K3Cr4F12 [Amm2] by r2SCAN+U -> total spin moment per formula unit 15.00 μB
cubic perovskite RbMgF3 [Pm-3m] by r2SCAN0 -> total magnetization 0.00 μB per formula unit
BaOs₂Si₂ [I4/mmm, No. 139] by r²SCAN -> M_tot per f.u. 0.00 Bohr magnetons
GdN₃Y₂ [P3̄m1, No. 164] by r²SCAN -> magnetic moment 7.00 μB per formula unit
Hf₂NbO₈Ti [P4̄2m, No. 111] by GGA-PBEsol (remark: doubtful: the run may have ended in a false, metastable or unconverged electronic or spin state) -> total spin moment 0.00 μB per formula unit
BO₄V [I4₁/amd, No. 141] by r²SCAN -> magnetic moment per formula unit 0.00 μB
BiCo₃CuIn [P3m1, No. 156] by r²SCAN (remark: another spin order may be lower) -> net magnetic moment 2.80 μB per formula unit
Co₂Ga₂Gd [I4/mmm, No. 139] by r²SCAN -> magnetic moment per formula unit 0.00 μB
GdSF [P4/nmm] by HSE (remark: other calculations of this phase find no net moment) -> net magnetic moment 7.00 μB/formula unit
La₅O₃₆Rb₁₈Sb₁₂Ti [Cm, No. 8] by HSE (remark: the magnetic order is undecided) -> magnetic moment 1.00 μB/formula unit
AuMnAs [P4/nmm] by r2SCAN+rVV10 (remark: not the ground state) -> magnetic moment 0.00 μB per formula unit
Cl₁₂FeRb₄Sb [P4/mmm, No. 123] by r2SCAN+U+rVV10 -> magnetic moment 0.00 μB per formula unit
wolframite-type manganese molybdate [P2/c, No. 13] by r2SCAN+U -> total magnetic moment 0.00 μB/formula unit
Ba₂IrNiO₆ [Fm3̄m, No. 225] by HISS (remark: other calculations of this phase find no net moment) -> magnetic moment 5.0 μB per formula unit
LaIr2Si2 [I4/mmm] by r²SCAN -> net magnetic moment 0.00 μB per formula unit
La2TaN3S [P4/nmm] by GGA-PBE -> total spin moment per formula unit 0.00 μB
Ba4ScRu3O12 [R-3m] by r²SCAN -> net magnetic moment 0.00 μB/formula unit
Mn4Ru4Rh4Si3Ge [P-43m] by r²SCAN (remark: another spin order may be lower) -> total magnetization 16.25 μB per formula unit
Li5Mn4O10 [P1] by r2SCAN+U -> net moment 0.00 μB/formula unit
InLiPb₃Se₅ [Cm, No. 8] by r2SCAN+rVV10 -> total magnetization 0.00 μB per formula unit
BaCu₃O₁₂Ru₄ [Im3̄, No. 204] by LDA+U -> magnetic moment 0.25 μB/formula unit
MnSiSr [P4/nmm, No. 129] by LDA (remark: other calculations of this phase find no net moment) -> total magnetic moment 1.87 μB/formula unit
NdNi2Si2 [I4/mmm] by PW91 (remark: other calculations of this phase find no net moment) -> total spin moment 3.38 μB per formula unit
Br₆CsMn₂Na [C2/c, No. 15] by r2SCAN+U+rVV10 -> total spin moment per formula unit 0.00 μB